Computed values

Within PET-MAD-S 1.6+D3(BJ) (machine-learned potential), HfZr2S6 [P-3m1] is found to have a unit-cell volume of 203.3 Å³ and a number of formula units Z of 1.